First-principles data

Q: What does HSE06 hybrid DFT give for RbCl2F (P4/mmm)?
A: The unit cell volume (Z = 1) is 111.7 Å³.

Task: estimate the r2SCAN meta-GGA result for Nb2In7C (R-3m).
Answer: unit cell volume (hexagonal axes) 654.3 Å³ and number of atoms in the cell 30

Task: estimate the GGA-PBEsol result for KInS2 (Pna2_1).
Answer: unit cell volume 446.6 Å³ and number of formula units Z 4

Q: What does PET-MAD-S 1.6 (machine-learned potential) give for Hf2ZnSi (P21/m)?
A: The unit cell volume is 140.8 Å³, the number of formula units Z is 2 and the volume per atom is 17.60 Å³.

Task: estimate the r2SCAN meta-GGA result for Ba2TeCl2 (P-3m1).
Answer: unit cell volume (5 atoms) 186.9 Å³

Task: estimate the SevenNet-l3i5 (machine-learned potential) result for Cr3MoFeCoB4 (Pm).
Answer: unit cell volume (10 atoms) 92.94 Å³

Task: estimate the r2SCAN meta-GGA result for thallic phosphate (Cmcm).
Answer: unit cell volume 315.1 Å³ and number of formula units Z 4

Task: estimate the r2SCAN meta-GGA result for Tl2ZnSnS4 (I-42m).
Answer: unit cell volume 401.0 Å³, number of formula units Z 2 and volume per atom 25.06 Å³

Task: estimate the PET-MAD-S 1.6 (machine-learned potential) result for BC8 elemental silicon.
Answer: unit cell volume (16 atoms) 293.7 Å³

Task: estimate the HISS result for CuAlSnS4 (I-4).
Answer: unit cell volume 306.7 Å³ and number of atoms in the cell 14

Task: estimate the r2SCAN+rVV10 result for KPbPuCl6 (P4_2nm).
Answer: unit cell volume (Z = 2) 593.1 Å³ and volume per atom 32.95 Å³

Q: What does r2SCAN+U give for Cr2ZrO7 (Pnnm)?
A: The unit cell volume (Z = 2) is 365.6 Å³ and the volume per atom is 18.28 Å³.

Task: estimate the r2SCAN+U result for Fe7(AsO4)6 (P-1).
Answer: unit cell volume (Z = 1) 454.4 Å³

Q: What does PET-OMAD-S (machine-learned potential) give for LaYTe2N6 (Amm2)?
A: The unit cell volume is 308.6 Å³ and the number of formula units Z is 2.

Q: What does EAM (force field) give for FeCoPtNi (Pmmm)?
A: The unit cell volume (4 atoms) is 46.91 Å³.

Q: What does GGA-PBEsol give for BiCuOSe (P4/nmm)?
A: The unit cell volume is 135.0 Å³ and the number of formula units Z is 2.

Task: estimate the r2SCAN meta-GGA result for La2Cu9Cd8 (R-3m).
Answer: unit cell volume (hexagonal axes, 57 atoms) 1017 Å³

Q: What does HSE06 hybrid DFT give for Co3Cu2AgIn2 (R3m)?
A: The unit cell volume (hexagonal axes, 24 atoms) is 373.2 Å³.

Q: What does PET-OMAD-S (machine-learned potential) give for B3P2N (Imm2)?
A: The unit cell volume is 114.2 Å³ and the number of formula units Z is 2.

Q: What does r2SCAN meta-GGA give for ZrSi2N4 (Pm)?
A: The unit cell volume is 170.2 Å³, the number of atoms in the cell is 14 and the volume per atom is 12.16 Å³.

Task: estimate the GFN1-xTB (tight binding) result for SnSi2 (I-4m2).
Answer: unit cell volume 301.6 Å³ and number of formula units Z 4

Task: estimate the HSE06 hybrid DFT result for WGe5C6 (C222).
Answer: unit cell volume (24 atoms) 295.6 Å³

Q: What does r2SCAN meta-GGA give for ordered InP0.5As0.5 (R3m)?
A: The unit cell volume (hexagonal axes, 12 atoms) is 325.2 Å³ and the volume per atom is 27.10 Å³.

Task: estimate the r2SCAN+D4 result for AlSi3Te6 (P312).
Answer: unit cell volume (10 atoms) 288.6 Å³

Task: estimate the MACE-MPA-0 (machine-learned potential) result for TiSnPtTe6 (Cm).
Answer: unit cell volume (18 atoms) 559.7 Å³

Q: What does PBE+rVV10L give for ZrRu3C (Pm-3m)?
A: The unit cell volume (Z = 1) is 67.87 Å³ and the volume per atom is 13.57 Å³.

Task: estimate the r2SCAN meta-GGA result for PdAu3Sn6 (P3m1).
Answer: unit cell volume (10 atoms) 236.1 Å³

Q: What does HSE06 hybrid DFT give for La3BiThO4Te (P4mm)?
A: The unit cell volume is 220.7 Å³ and the number of formula units Z is 1.

Task: estimate the GGA-PBEsol result for BaCu2Si (R3m).
Answer: unit cell volume (hexagonal axes, 12 atoms) 251.5 Å³ and volume per atom 20.95 Å³

Q: What does PET-OMat-S (machine-learned potential) give for Zn6S5Te (Cm)?
A: The unit cell volume (24 atoms) is 519.7 Å³ and the volume per atom is 21.65 Å³.

Q: What does r2SCAN+D3(BJ) give for GeSiAs2Cl2 (Pmm2)?
A: The unit cell volume is 152.7 Å³ and the number of formula units Z is 1.

Q: What does HSE06 hybrid DFT give for ordered K0.5Li2.5Bi (P3m1)?
A: The unit cell volume is 208.5 Å³ and the number of atoms in the cell is 8.